Calculated properties

Experiment gives ZnS (sphalerite, F-43m) a static permittivity of 8.3 (at 10^12 Hz). With r²SCAN, we obtain for 6H-zinc sulfide an average static dielectric constant of 8.5, an average polar optical phonon energy ħω_po of 42 meV and an average phonon energy of 27 meV.
Calculations on YPtAg (space group P-1) with r²SCAN yield an yttrium 4d occupation number per atom of 2.1, a band center ε_4d − EF of occupied Y states of -2.63 eV, a platinum 5d occupation number per atom of 9.1, a band center ε_5d − EF of occupied Pt states of -3.11 eV, a silver 4d occupation number per atom of 9.8 and a band center ε_4d − EF of occupied Ag states of -4.97 eV.